Simulation summary

rubidium terbium actinium selenide (Rb$_{3}$TbAc$_{2}$Se$_{6}$) (C2/m, #12)
functional: r2SCAN+rVV10 shifted to the HSE06 gap
refractive index along c* at a wavelength of 589 nm: 2.22
refractive index n$_{b}$ at 589 nm: 2.35
n$_{a}$(589 nm): 2.35

tin fluoride (SnF$_{2}$) (Cc, #9)
functional: r2SCAN+rVV10 shifted to the HSE06 gap
RI at 589 nm (vibration direction 39° from a): 1.91
refractive index n$_{b}$ at 589 nm: 1.92
principal refractive index at 589 nm (axis inclined 20° to c): 2.00

rubidium potassium tungsten chloride (Rb$_{2}$KWCl$_{8}$) (P$\bar{1}$, #2)
functional: r2SCAN+U+rVV10 shifted to the HSE06 gap
principal refractive index at 589 nm (axis inclined 30° to c): 1.82
RI at 589 nm (vibration direction 40° from a): 1.88
refractive index n at 19° from [010] (λ = 589 nm): 1.95

potassium lead palladium fluoride (KPbPdF$_{6}$) (Imma, #74)
functional: r2SCAN shifted to the HSE06 gap
n$_{a}$(589 nm): 1.71
refractive index n$_{b}$ at 589 nm: 1.92
n (E ∥ c, λ = 589 nm): 1.72